When In$_2$MgTe (I4/mmm, tetragonal) is calculated with DFT-PBEsol, the magnetic moment per formula unit is 0.00 μB.